Calculated properties

## cubic H4MnRh3 [Pm-3m]
DFT-r2SCAN results
magnetic moment on the manganese atom: 3.56 μ_B
magnetic moment on the rhodium atom: 0.53 μ_B

## monoclinic CCrKO7P [P21]
r2SCAN+U results
magnetic moment on the chromium atom: 1.75 μ_B